r2SCAN run on Nb3RuPt2 (Pmma) finished: formation energy = -0.50 eV per atom
optB88-vdW run on perovskite samarium orthochromite finished: formation energy = -3.06 eV per atom
r2SCAN run on La5AsTe4 (Immm) finished: formation energy = -1.85 eV per atom
r2SCAN run on Sc2CoAgSn2 (P3m1) finished: formation energy = -0.45 eV per atom
r2SCAN run on ZrTeHI (R3m), nanosheet, 1 layer (remark: doubtful: it includes the strain energy of another functional's geometry) finished: formation energy = -0.99 eV per atom
PBEsol run on NiAl5 (I4/mcm) finished: formation energy = -0.25 eV per atom
r2SCAN run on Rh5IrPd2 (I4/mmm) finished: formation energy = 0.03 eV per atom
MACE-MPA-0 (machine-learned potential) run on Cu2HfTe3 (C2/m) finished: formation energy = -0.49 eV per atom
PET-OMat-S (machine-learned potential) run on GdSc4 (I4/mmm) finished: formation energy = 0.06 eV per atom
r2SCAN run on NaNb3O8 (sodium triniobate) (Ibam) finished: formation energy = -2.83 eV per atom
r2SCAN run on Sr3Zn2Ge2 (C2/m) finished: formation energy = -0.50 eV per atom
r²SCAN+rVV10 run on TlCuSe4 (Pna21) finished: formation energy = -0.17 eV per atom